Ho6Co2Ga (Immm)
functional: r2SCAN meta-GGA
unit cell volume: 852.1 Å³
number of atoms in the cell: 36

TiTa2VC4 (P4/mmm)
functional: DFT (PBE)
unit cell volume (Z = 1): 84.07 Å³

Mg4In4Ge (Cm)
functional: PET-OMAD-S (machine-learned potential)
unit cell volume (Z = 2): 403.9 Å³

TlMnIO6 (P312)
functional: r2SCAN meta-GGA
unit cell volume: 138.5 Å³
number of formula units Z: 1

Y2CoGe (Amm2)
functional: r2SCAN meta-GGA
unit cell volume: 176.8 Å³
number of atoms in the cell: 8
volume per atom: 22.10 Å³

Na6CSe (R-3m)
functional: DFT (PBEsol)
unit cell volume (hexagonal axes): 643.5 Å³
number of formula units Z: 3

antiperovskite La3InN (Pm-3m)
functional: DFT (PBEsol)
unit cell volume (Z = 1): 129.9 Å³
volume per atom: 25.99 Å³

Ba7Bi6InO21 (R-3)
functional: r2SCAN meta-GGA
unit cell volume (hexagonal axes): 1706 Å³
number of atoms in the cell: 105